r2SCAN predicts that Sr2CuGa (#11) has a per-atom electron population of the occupied Cu(3d) states of 9.8, an EF-referenced center of mass of the occupied Cu 3d partial DOS of -2.97 eV, a per-atom electron population of the occupied Ga(4s) states of 1.6, an EF-referenced center of mass of the occupied Ga 4s partial DOS of -6.02 eV, a per-atom electron population of the occupied Ga(4p) states of 3.5 and an EF-referenced center of mass of the occupied Ga 4p partial DOS of -1.43 eV.
r²SCAN+rVV10 predicts that La6Bi2Te3Se (#12) has a per-atom electron population of the occupied La(5d) states of 2.1, a per-atom electron population of the occupied La(4f) states of 0.2, an EF-referenced center of mass of the occupied La 4f partial DOS of -1.99 eV, a per-atom electron population of the occupied Bi(6s) states of 1.5, an EF-referenced center of mass of the occupied Bi 6s partial DOS of -10.94 eV and a per-atom electron population of the occupied Bi(6p) states of 3.6.
r2SCAN predicts that Sc3Rh2Al (#123) has a per-atom electron population of the occupied Sc(3d) states of 1.8, an EF-referenced center of mass of the occupied Sc 3d partial DOS of -2.42 eV, a per-atom electron population of the occupied Rh(4d) states of 8.4, an EF-referenced center of mass of the occupied Rh 4d partial DOS of -2.94 eV, a per-atom electron population of the occupied Al(3p) states of 2.5 and an EF-referenced center of mass of the occupied Al 3p partial DOS of -2.55 eV.
r2SCAN predicts that NiCu4Zn15 (P4/mmm) has a per-atom electron population of the occupied Ni(3d) states of 9.1, an EF-referenced center of mass of the occupied Ni 3d partial DOS of -1.87 eV, a per-atom electron population of the occupied Cu(3d) states of 9.8, an EF-referenced center of mass of the occupied Cu 3d partial DOS of -3.69 eV, a per-atom electron population of the occupied Zn(3d) states of 10 and an EF-referenced center of mass of the occupied Zn 3d partial DOS of -8.04 eV.
r2SCAN gives Ti5TaCo6 (#71) a per-atom electron population of the occupied Ti(3d) states of 2.9, an EF-referenced center of mass of the occupied Ti 3d partial DOS of -2.32 eV, a per-atom electron population of the occupied Ta(5d) states of 4.2, an EF-referenced center of mass of the occupied Ta 5d partial DOS of -2.83 eV, a per-atom electron population of the occupied Co(3d) states of 7.8 and an EF-referenced center of mass of the occupied Co 3d partial DOS of -2.69 eV.
r²SCAN+rVV10 predicts that LaYH2Cl4 (P-6m2) has a per-atom electron population of the occupied Cl(3p) states of 5.4 and a Cl 3p-band center vs. VBM (occupied states) of -2.15 eV.
r2SCAN gives ZrCuAg (#187) a per-atom electron population of the occupied Zr(4d) states of 3.3, an EF-referenced center of mass of the occupied Zr 4d partial DOS of -1.80 eV, a per-atom electron population of the occupied Cu(3d) states of 9.7, an EF-referenced center of mass of the occupied Cu 3d partial DOS of -2.82 eV, a per-atom electron population of the occupied Ag(4d) states of 9.7 and an EF-referenced center of mass of the occupied Ag 4d partial DOS of -5.38 eV.
r2SCAN gives LaCdSbO (#129) a per-atom electron population of the occupied La(5d) states of 1.3, a La 5d-band center vs. VBM (occupied states) of -4.25 eV, a per-atom electron population of the occupied La(4f) states of 0.2, a La 4f-band center vs. VBM (occupied states) of -3.36 eV, a per-atom electron population of the occupied Cd(4d) states of 10 and a Cd 4d-band center vs. VBM (occupied states) of -9.48 eV.
r²SCAN+U predicts that Ce6AmO12 (#148) has a per-atom electron population of the occupied Am(5f) states of 6.1, an EF-referenced center of mass of the occupied Am 5f partial DOS of -1.18 eV, a per-atom electron population of the occupied O(2p) states of 4.7 and an EF-referenced center of mass of the occupied O 2p partial DOS of -3.79 eV.
r2SCAN predicts that PbTiSiO5 (C2/c) has a per-atom electron population of the occupied Si(3p) states of 0.9, a Si 3p-band center vs. VBM (occupied states) of -5.03 eV, a per-atom electron population of the occupied O(2p) states of 5.0 and an O 2p-band center vs. VBM (occupied states) of -3.32 eV.
r²SCAN+U+rVV10 gives CoFe2Br8 (#12) a per-atom electron population of the occupied Co(3d) states of 7.3, a Co 3d-band center vs. VBM (occupied states) of -3.47 eV, a per-atom electron population of the occupied Fe(3d) states of 5.9, a Fe 3d-band center vs. VBM (occupied states) of -5.47 eV, a per-atom electron population of the occupied Br(4p) states of 5.5 and a Br 4p-band center vs. VBM (occupied states) of -1.64 eV.
r2SCAN predicts that Cs2(UO2)2(SO4)3 (#113) has a per-atom electron population of the occupied Cs(5p) states of 6.0, a Cs 5p-band center vs. VBM (occupied states) of -5.74 eV, a per-atom electron population of the occupied U(6d) states of 1.7, a U 6d-band center vs. VBM (occupied states) of -3.78 eV, a per-atom electron population of the occupied U(5f) states of 2.6 and a U 5f-band center vs. VBM (occupied states) of -1.76 eV.
r2SCAN gives MnRh6Sn (#123) a per-atom electron population of the occupied Sn(5p) states of 2.6 and an EF-referenced center of mass of the occupied Sn 5p partial DOS of -4.41 eV.
r2SCAN gives Ca2Al3Ge (#25) a per-atom electron population of the occupied Al(3p) states of 2.7, an EF-referenced center of mass of the occupied Al 3p partial DOS of -2.45 eV, a per-atom electron population of the occupied Ge(4s) states of 1.3, an EF-referenced center of mass of the occupied Ge 4s partial DOS of -9.17 eV, a per-atom electron population of the occupied Ge(4p) states of 3.5 and an EF-referenced center of mass of the occupied Ge 4p partial DOS of -2.81 eV.
r2SCAN gives Zn2AlO2N (#36) a per-atom electron population of the occupied Zn(3d) states of 9.9, a Zn 3d-band center vs. VBM (occupied states) of -4.75 eV, a per-atom electron population of the occupied Al(3p) states of 0.8, an Al 3p-band center vs. VBM (occupied states) of -3.67 eV, a per-atom electron population of the occupied O(2p) states of 5.3 and an O 2p-band center vs. VBM (occupied states) of -3.48 eV.
r2SCAN predicts that Zn12InAl6 (#166) has a per-atom electron population of the occupied Al(3p) states of 3.0 and an EF-referenced center of mass of the occupied Al 3p partial DOS of -3.82 eV.
r²SCAN+rVV10 predicts that SbKrF7 (#14) has a per-atom electron population of the occupied F(2p) states of 5.5 and a F 2p-band center vs. VBM (occupied states) of -1.54 eV.
r²SCAN+U gives Li3FeSiO5 (#33) a per-atom electron population of the occupied Fe(3d) states of 5.7, a Fe 3d-band center vs. VBM (occupied states) of -4.99 eV, a per-atom electron population of the occupied Si(3p) states of 0.9, a Si 3p-band center vs. VBM (occupied states) of -3.50 eV, a per-atom electron population of the occupied O(2p) states of 5.2 and an O 2p-band center vs. VBM (occupied states) of -2.12 eV.
r²SCAN+rVV10 predicts that CdZnTe2 (#122) has a per-atom electron population of the occupied Te(5p) states of 5.1 and a Te 5p-band center vs. VBM (occupied states) of -2.23 eV.
r2SCAN predicts that Zr4Cu3 (#139) has a per-atom electron population of the occupied Zr(4d) states of 3.2, an EF-referenced center of mass of the occupied Zr 4d partial DOS of -1.67 eV, a per-atom electron population of the occupied Cu(3d) states of 9.7 and an EF-referenced center of mass of the occupied Cu 3d partial DOS of -3.39 eV.
r²SCAN+U predicts that Ni2ScAsO6 (#146) has a per-atom electron population of the occupied As(4p) states of 1.1, an As 4p-band center vs. VBM (occupied states) of -5.99 eV, a per-atom electron population of the occupied O(2p) states of 5.1 and an O 2p-band center vs. VBM (occupied states) of -3.18 eV.
r2SCAN gives SrTaSbO6 (#163) a per-atom electron population of the occupied Ta(5d) states of 2.3, a Ta 5d-band center vs. VBM (occupied states) of -3.10 eV, a per-atom electron population of the occupied Sb(5s) states of 0.7, a Sb 5s-band center vs. VBM (occupied states) of -7.09 eV, a per-atom electron population of the occupied Sb(5p) states of 1.0 and a Sb 5p-band center vs. VBM (occupied states) of -4.06 eV.
r2SCAN gives PdAu3Sn4 (#13) a per-atom electron population of the occupied Sn(5p) states of 2.5 and an EF-referenced center of mass of the occupied Sn 5p partial DOS of -3.55 eV.
r²SCAN+rVV10 gives V2WSe6 (C2/m) a per-atom electron population of the occupied V(3d) states of 3.8, an EF-referenced center of mass of the occupied V 3d partial DOS of -2.30 eV, a per-atom electron population of the occupied W(5d) states of 4.9, an EF-referenced center of mass of the occupied W 5d partial DOS of -3.40 eV, a per-atom electron population of the occupied Se(4p) states of 4.3 and an EF-referenced center of mass of the occupied Se 4p partial DOS of -3.41 eV.
r2SCAN predicts that YPt2Cu2 (#139) has a per-atom electron population of the occupied Y(4d) states of 1.9, an EF-referenced center of mass of the occupied Y 4d partial DOS of -3.17 eV, a per-atom electron population of the occupied Pt(5d) states of 9.1, an EF-referenced center of mass of the occupied Pt 5d partial DOS of -3.36 eV, a per-atom electron population of the occupied Cu(3d) states of 9.8 and an EF-referenced center of mass of the occupied Cu 3d partial DOS of -2.65 eV.
r2SCAN predicts that MgAg4Zn5 (P4/mmm) has a per-atom electron population of the occupied Ag(4d) states of 9.9, an EF-referenced center of mass of the occupied Ag 4d partial DOS of -5.44 eV, a per-atom electron population of the occupied Zn(3d) states of 10 and an EF-referenced center of mass of the occupied Zn 3d partial DOS of -7.85 eV.
r2SCAN gives PtCu4Au (Immm) a per-atom electron population of the occupied Pt(5d) states of 9.3, an EF-referenced center of mass of the occupied Pt 5d partial DOS of -2.99 eV, a per-atom electron population of the occupied Cu(3d) states of 9.8, an EF-referenced center of mass of the occupied Cu 3d partial DOS of -2.56 eV, a per-atom electron population of the occupied Au(5d) states of 9.7 and an EF-referenced center of mass of the occupied Au 5d partial DOS of -4.91 eV.
r2SCAN gives Ba2Pt6GaGe (R-3m) a per-atom electron population of the occupied Ba(5p) states of 6.0, an EF-referenced center of mass of the occupied Ba 5p partial DOS of -13.64 eV, a per-atom electron population of the occupied Pt(5d) states of 9.1, an EF-referenced center of mass of the occupied Pt 5d partial DOS of -3.18 eV, a per-atom electron population of the occupied Ga(4s) states of 1.2 and an EF-referenced center of mass of the occupied Ga 4s partial DOS of -7.46 eV.
r2SCAN gives CrRhZnGa (F-43m) a per-atom electron population of the occupied Cr(3d) states of 5.2, an EF-referenced center of mass of the occupied Cr 3d partial DOS of -1.97 eV, a per-atom electron population of the occupied Rh(4d) states of 8.5, an EF-referenced center of mass of the occupied Rh 4d partial DOS of -2.63 eV, a per-atom electron population of the occupied Zn(3d) states of 9.9 and an EF-referenced center of mass of the occupied Zn 3d partial DOS of -7.38 eV.
r²SCAN+U predicts that Cu3GeCl2F6 (#12) has a per-atom electron population of the occupied Cl(3p) states of 5.5, an EF-referenced center of mass of the occupied Cl 3p partial DOS of -3.90 eV, a per-atom electron population of the occupied F(2p) states of 5.6 and an EF-referenced center of mass of the occupied F 2p partial DOS of -5.15 eV.
r2SCAN predicts that La6InAl (#123) has a per-atom electron population of the occupied In(5p) states of 2.1, an EF-referenced center of mass of the occupied In 5p partial DOS of -1.21 eV, a per-atom electron population of the occupied Al(3p) states of 2.1 and an EF-referenced center of mass of the occupied Al 3p partial DOS of -1.18 eV.
r2SCAN predicts that La3Rh7As4 (#12) has a per-atom electron population of the occupied La(5d) states of 2.2, an EF-referenced center of mass of the occupied La 5d partial DOS of -3.00 eV, a per-atom electron population of the occupied La(4f) states of 0.2, an EF-referenced center of mass of the occupied La 4f partial DOS of -2.07 eV, a per-atom electron population of the occupied Rh(4d) states of 8.3 and an EF-referenced center of mass of the occupied Rh 4d partial DOS of -2.48 eV.